Calculated properties

[r²SCAN+rVV10] rock salt lead selenide (space group No. 225): bulk modulus (K) = 54 GPa [measured: bulk modulus 47.7 GPa (cubic, from single-crystal elastic constants)]